Simulation summary

r2SCAN+rVV10 run on Tl₃Bi₂CrSe₆ in C2/m finished: energy above hull = 27 meV/atom, cohesive energy = 3.23 eV/atom, density = 7.88 g/cm³, formation energy with spin-orbit coupling = -0.471 eV/atom
r2SCAN+rVV10 run on CsNaZnS₂ in C2/c finished: energy above hull = 0.0 meV/atom, cohesive energy = 3.19 eV/atom, density = 3.68 g/cm³